Crystal & Space group & Functional & V_RPA [A^3/atom] \\
\hline
GaTiTaO6 & P4_2nm, tetragonal & the RPA on the volume (on r2SCAN's orbitals) & 10.68 \\